MgZrSb [P4/nmm, tetragonal]; LDA (remark: doubtful: it includes the strain energy of another functional's geometry); formation energy: -0.59 eV/atom
NbSbSe4 [P3, trigonal]; r2SCAN+rVV10; formation energy: -0.60 eV/atom
Na2BaS2 [P-3m1, trigonal]; r²SCAN; formation energy: -1.74 eV/atom
ScTiNi4 [F-43m, cubic]; r²SCAN; formation energy: -0.39 eV/atom
Ge5SSe3Te [R3m]; r2SCAN+SOC (remark: doubtful: it includes the strain energy of another functional's geometry); formation energy: -0.13 eV/atom
K3Na2LiTeO6 [Cc, monoclinic]; r²SCAN; formation energy: -1.69 eV/atom
Sr2PdPt4Si3 [P-4m2, tetragonal]; r²SCAN; formation energy: -0.87 eV/atom
Nb2Ru [I4/mmm, tetragonal]; HSE06 (remark: doubtful: it includes the strain energy of another functional's geometry); formation energy: -0.31 eV/atom
NaBaAgSiO4 [P-42_1m, tetragonal]; r²SCAN; formation energy: -2.36 eV/atom
V5Ge3 [I4/mcm, tetragonal]; r²SCAN; formation energy: -0.42 eV/atom [lab value: formation enthalpy -331.8 kJ/mol (tetragonal, 298 K)]
Ni3HgAl2 [P4/mmm, tetragonal]; RPA@r2SCAN; formation energy: -0.38 eV/atom
CoAlO3 [C2/m, monoclinic], spin-paired calculation; r2SCAN+U; formation energy: -2.20 eV/atom
HgAsN [P3m1]; LDA; formation energy: 0.23 eV/atom
ordered Rb1.5K1.5Bi [P3m1, trigonal]; r2SCAN+rVV10; formation energy: -0.48 eV/atom
Rb4SiO4 [C2/c]; r²SCAN; formation energy: -2.15 eV/atom
Ag2AlBTeSe3 [P1]; GGA-PBEsol; formation energy: -0.24 eV/atom
cadmium tetraphosphide [P2_1/c, monoclinic]; RPBE; formation energy: -0.08 eV/atom
TiV2S7 [P-1, triclinic]; r2SCAN+rVV10; formation energy: -1.08 eV/atom
Zn4GeO6 [P3]; r²SCAN; formation energy: -1.66 eV/atom
Sc2MgS [R-3m, rhombohedral]; r²SCAN; formation energy: -1.04 eV/atom
K2TiRuF6 [Fm-3m, cubic]; r2SCAN+D3(BJ)-ATM (remark: doubtful); formation energy: -2.62 eV/atom
ordered Ta1.5Nb1.5Ir [R32, rhombohedral]; r²SCAN; formation energy: -0.52 eV/atom
Na4EuGe2S6 [C2, monoclinic]; r²SCAN; formation energy: -1.27 eV/atom
AuCuInGaTe4 [I-4, tetragonal]; optB88-vdW; formation energy: -0.20 eV/atom